Calculated properties

## defect chalcopyrite ZnIn$_{2}$Te$_{4}$
r2SCAN+rVV10 results
Zn RMS displacement per axis at 298 K: 0.132 angstrom
In RMS displacement per axis at 298 K: 0.125 angstrom
Te RMS displacement per axis at 298 K: 0.119 angstrom

## Ba$_{2}$La$_{4}$CuPtO$_{10}$ (space group Cmmm)
DFT-r2SCAN results
Ba RMS displacement per axis at 298 K: 0.099 angstrom
La RMS displacement per axis at 298 K: 0.070 angstrom
Cu RMS displacement per axis at 298 K: 0.070 angstrom
Pt RMS displacement per axis at 298 K: 0.062 angstrom
O RMS displacement per axis at 298 K: 0.099 angstrom

## Sm$_{3}$RuO$_{7}$ (space group Amm2)
DFT-r2SCAN results
Sm RMS displacement per axis at 298 K: 0.079 angstrom
Ru RMS displacement per axis at 298 K: 0.063 angstrom
O RMS displacement per axis at 298 K: 0.096 angstrom

## GdOBr (space group P4/nmm)
r2SCAN+rVV10 results
Gd RMS displacement per axis at 298 K: 0.082 angstrom
O RMS displacement per axis at 298 K: 0.087 angstrom
Br RMS displacement per axis at 298 K: 0.110 angstrom

## O3-type NaVS$_{2}$
DFT-r2SCAN results
Na RMS displacement per axis at 298 K: 0.119 angstrom
V RMS displacement per axis at 298 K: 0.090 angstrom
S RMS displacement per axis at 298 K: 0.087 angstrom

## orthorhombic Mn$_{2}$B
DFT-r2SCAN results
Mn RMS displacement per axis at 298 K: 0.053 angstrom
B RMS displacement per axis at 298 K: 0.071 angstrom

## Ti$_{5}$VC$_{6}$ (space group C2/m)
DFT-r2SCAN results
Ti RMS displacement per axis at 298 K: 0.050 angstrom
V RMS displacement per axis at 298 K: 0.059 angstrom
C RMS displacement per axis at 298 K: 0.057 angstrom

## ZrFeIrAl (space group F$\bar{4}$3m)
DFT-r2SCAN results
Zr RMS displacement per axis at 298 K: 0.053 angstrom
Fe RMS displacement per axis at 298 K: 0.062 angstrom
Ir RMS displacement per axis at 298 K: 0.054 angstrom
Al RMS displacement per axis at 298 K: 0.067 angstrom

## white tin (Sn)
DFT-r2SCAN results
Sn RMS displacement per axis at 298 K: 0.133 angstrom

## FeTi$_{4}$(PO$_{4}$)$_{6}$ (space group P$\bar{1}$)
r2SCAN+U results
Fe RMS displacement per axis at 298 K: 0.088 angstrom
Ti RMS displacement per axis at 298 K: 0.067 angstrom
P RMS displacement per axis at 298 K: 0.068 angstrom
O RMS displacement per axis at 298 K: 0.100 angstrom

## BaSrAl4O8 (space group Imm2)
DFT-r2SCAN results
Ba RMS displacement per axis at 298 K: 0.099 angstrom
Sr RMS displacement per axis at 298 K: 0.082 angstrom
Al RMS displacement per axis at 298 K: 0.070 angstrom
O RMS displacement per axis at 298 K: 0.093 angstrom

## RbPrSe$_{2}$ (space group R$\bar{3}$m)
r2SCAN+rVV10 results
Rb RMS displacement per axis at 298 K: 0.131 angstrom
Pr RMS displacement per axis at 298 K: 0.097 angstrom
Se RMS displacement per axis at 298 K: 0.101 angstrom

## wurtzite CoO
r2SCAN+U results
Co RMS displacement per axis at 298 K: 0.091 angstrom
O RMS displacement per axis at 298 K: 0.091 angstrom

## La$_{3}$SiN$_{4}$F (space group Pnma)
DFT-r2SCAN results
La RMS displacement per axis at 298 K: 0.072 angstrom
Si RMS displacement per axis at 298 K: 0.060 angstrom
N RMS displacement per axis at 298 K: 0.087 angstrom
F RMS displacement per axis at 298 K: 0.112 angstrom